The neutral point defect Vac_N (site 3 of 3) in ordered Hf0.25Ti1.75N (space group Imm2, no. 44) (calculated in a cell of 36 atoms) was studied in mBEEF, where its density of states within about 0.4 eV of the Fermi level equals 0.537 states/eV per atom.

Within r²SCAN+rVV10, CoNi3Ga4Ge4 (space group I-42m, no. 121) (under uniaxial strain of -1.2% in the [110] direction) is found to have a density of states within about 0.4 eV of the Fermi level of 0.449 states/eV per atom, an energy relative to the unstrained cell of 1.187 meV/atom and a uniaxial stress, positive in tension of -2.111 GPa.

Within DFT (PBEsol), the point defect Si_C (site 1 of 6) in Ta2Mo3CrC6 (space group P3m1, no. 156) (on 1 of 24 sublattice sites) is found to have a density of states within about 0.4 eV of the Fermi level of 0.461 states/eV per atom.

The neutral point defect Ne_i in AgAl (space group P21/m, no. 11) (calculated in a cell of 32 atoms) was studied in DFT (r2SCAN), where its density of states within about 0.4 eV of the Fermi level equals 0.221 states/eV per atom.

FeN (space group I4/mmm) was studied in WC, where its density of states within about 0.4 eV of the Fermi level equals 1.085 states/eV per atom and its largest spin moment on one atom equals 2.280 μB.

Within DFT (r2SCAN), Hg4SrBiAs (space group R-3m, no. 166) (superlattice with a 2 + 2 repeat) is found to have a density of states within about 0.4 eV of the Fermi level of 0.318 states/eV per atom.

Within hybrid DFT (HSE06), the point defect Sr_Ca in CaMg3 (space group P63/mmc, no. 194) (on 1 of 12 sublattice sites) is found to have a density of states within about 0.4 eV of the Fermi level of 0.489 states/eV per atom.

C54 TiSi2 was studied in SOGGA, where its density of states within about 0.4 eV of the Fermi level equals 0.373 states/eV per atom.

In4AuSb2As3 (space group Imm2, no. 44) was studied in rev-vdW-DF2, where its density of states within about 0.4 eV of the Fermi level equals 0.423 states/eV per atom and its energy of mixing from In4AuSb5 and In4AuAs5 in the Imm2 structure equals 2.249 meV/atom.

Within hybrid DFT (HSE06), Au substituting for Ni in Ag3Cu2NiSn2 (space group P-4m2) (1 in 4) is found to have a density of states within about 0.4 eV of the Fermi level of 0.257 states/eV per atom.

A neutral Ni vacancy in Ni2Sn3 (space group P63/mmc) (30-atom cell) was studied in hybrid DFT (HSE06), where its density of states within about 0.4 eV of the Fermi level equals 0.278 states/eV per atom.

Within MS-B86bl, Ce substituting for Nb (4-fold site) in γ-Nb4N3 (space group I4/mmm) (5% Ce) is found to have a density of states within about 0.4 eV of the Fermi level of 0.459 states/eV per atom.

Within DFT (PBEsol), InBi (space group P21/m) (4 + 4 superlattice) (remark: doubtful) is found to have a density of states within about 0.4 eV of the Fermi level of 0.431 states/eV per atom.

The point defect Cu_Ge in Ti5Ge3 (space group P63/mcm, no. 193) (on 1 of 12 sublattice sites) was studied in r²SCAN+rVV10, where its density of states within about 0.4 eV of the Fermi level equals 0.684 states/eV per atom.

Within r²SCAN+SOC, a neutral Ge vacancy (site 2 of 3) in ScGe3 (space group Cmcm) (32-atom cell) is found to have a density of states within about 0.4 eV of the Fermi level of 0.365 states/eV per atom.

Within hybrid DFT (HSE06), CSn2Pb (space group Pmn21, no. 31) is found to have a density of states within about 0.4 eV of the Fermi level of 0.346 states/eV per atom.